Calculated properties

Compound; Symmetry; System; Method; Remark; Result; expt.
Ba5Pd2Sb; I4/mcm; -; DFT-r2SCAN; -; "5p orbital population per Sb atom (occupied states) 4.9; barycentre of the filled part of the Sb 5p band referenced to the Fermi energy -2.22 eV"; -
hafnium cobalt nickel silicide HfCoNiSi3; R3m, rhombohedral; (0001) in-plane biaxial strain of +0.5%; DFT (LDA); -; theoretical bandgap energy 0.0 eV; -
francium protactinium oxide FrPaO3; Pm-3m, cubic; -; r²SCAN shifted to the HSE06 gap + SOC; -; "lowest photon energy with direct absorption coefficient α_dir ≥ 10 μm⁻¹ 4.94 eV; α_dir(589 nm) 0.00 per μm; photovoltaic efficiency limit of a 0.5 μm film from direct optical transitions 0.0 %"; -
tetragonal MgF2(110)/hexagonal BN(0001) interface; -; -; r²SCAN+rVV10; -; "work per unit area to separate the interface into two free surfaces 0.257 J/m²; shortest interatomic distance across the interface 2.69 Å; interface dipole potential step ΔV -0.0950 eV"; -
bismuth indium selenide BiInSe3; R3m, rhombohedral; at 300 kelvin; r²SCAN+rVV10; -; "frequency ω at which the normalized cumulative κL of 100 nm grains reaches 50% 37 cm⁻¹; frequency ω at which the normalized cumulative κL of 100 nm grains reaches 90% 104 cm⁻¹"; -
C4H7NO2S; P212121, orthorhombic; -; r²SCAN+rVV10; -; "hole mass along the a-axis 3.0 m₀; hole effective mass along [001] 5.7 m₀"; -
AsF3O; P1, triclinic; -; r²SCAN+rVV10; -; "As-projected mean phonon frequency 329 cm⁻¹; O-projected mean phonon frequency 510 cm⁻¹; F-projected mean phonon frequency 357 cm⁻¹"; -
W(110) bonded to SrHfO3(001) (orthorhombic perovskite type); -; -; r²SCAN+rVV10; this method failed a lab check: a work of adhesion's change between two substrates; "reversible work per unit area to separate the interface into two free surfaces 1.90 J/m²; W_adh (upper limit 2 × metal surface energy) 1.90 J/m²; Young contact angle θY 121 deg"; -
tetragonal CdAs2(110)/monoclinic SrAl4O7(100) interface; -; -; r²SCAN+rVV10 with HSE06 band edges; -; "valence band step from SrAl4O7 to CdAs2 3.66 eV; conduction band step from SrAl4O7 to CdAs2 -1.02 eV"; -
intermetallic Sc3PdAl2; Fd-3m, cubic; -; DFT-r2SCAN; -; V/N 19 Å^3/atom; -
cinnabar-type HgSe; P3221; on the lattice of HgS; GW (G₀W₀@PBE); -; theoretical bandgap energy 1.1 eV; unstrained HgSe (F-43m): band gap = 0.0 eV (zero-gap material)
intermetallic Sc2NiPt3; Cmmm, orthorhombic; -; DFT-r2SCAN; -; average interband contribution to Im(ε) in the 800–2500 nm range 26; -